Simulation summary

1. LaYPdGa (space group #38): r2SCAN+SOC calculated E_g 0.00 eV
2. Rb2TcBr6 (space group #225): HSE calculated E_g 2.59 eV
3. Mo2RhPt5 (space group Amm2): r²SCAN calculated E_g 0.00 eV
4. AlGa3P2As2 (space group #8), 1 GPa: HSE06@PBE calculated E_g 1.97 eV
5. Li2PbO3 (space group #15): r²SCAN calculated E_g 2.13 eV
6. SbN9 (space group R-3): r2SCAN+D3(BJ) calculated E_g 3.07 eV
7. Ta3Ru (space group #123), -0.75% equibiaxial strain in (001): r²SCAN calculated E_g 0.00 eV
8. Cd3ZnSe4 (space group #156): r²SCAN calculated E_g 1.14 eV
9. WMoRuCo5 (space group #5): HSE calculated E_g 0.00 eV
10. RbGeSbBr6 (space group #149), under uniaxial strain of +1% in the [0001] direction: MS-B86bl calculated E_g 2.83 eV
11. PbGa2O4 (space group #40): HSE calculated E_g 4.78 eV
12. V5Te4 (space group #87): GGA-PBEsol calculated E_g 0.00 eV
13. Tm2CdGe2 (space group P4/mbm): HSE (remark: 4f levels left out) calculated E_g 0.00 eV
14. LiTlSSe (space group #9): HSE calculated E_g 1.83 eV
15. BaKBiTe3 (space group #11): r²SCAN calculated E_g 1.60 eV
16. Rb2LaScS4 (space group #164): HISS calculated E_g 3.43 eV
17. GeSiS3 (space group #14): HSE calculated E_g 3.08 eV
18. Li3InBi2 (space group #122): HSE (remark: without spin-orbit coupling) calculated E_g 0.51 eV
19. PtTiO4 (space group #62): HSE calculated E_g 2.88 eV
20. Cu9SbAs2S12 (space group #121): HSE calculated E_g 0.63 eV
21. Sr2CrSbO6 (space group P21/c): HSE calculated E_g 3.42 eV
22. Sr2Ir2Si2B (space group #12): r²SCAN calculated E_g 0.00 eV
23. Sc5Ga2Bi (space group #140): r²SCAN calculated E_g 0.00 eV
24. Rh4Ni (space group #87), (100) surface plane, 8.8 Å thick film: HSEsol calculated E_g 0.00 eV